Formula, Symmetry, Theory, Remark, Total spin moment per formula unit [μB]
VWS3Te, P3m1, HSE06+D3(BJ), another spin order may be lower, 0.99
MnF5, Pnma, r2SCAN+rVV10, -, 2.00
AuLa4Te3, Cmmm, r2SCAN+rVV10, the magnetic order is undecided, 0.66
CaSr2Cl6, P-62m, r2SCAN+rVV10, -, 0.00
AlSbO4, Cmmm, r²SCAN, -, 0.00
Cs3AcF6, R-3, r²SCAN, -, 0.00
UEuO3, Pnma, r2SCAN+U, -, 9.0
InCaN, P4/nmm, r²SCAN, -, 0.00
LaFe3B4O12, R32, PBEsol, not the ground state, 15.0
MnCaF6, R-3m, PBEsol, another spin order may be lower, 3.00
Ru2Cs3Cl9, R3m, r2SCAN+rVV10, -, 0.00
L12 Fe3Pt, Pm-3m, r²SCAN, -, 9.28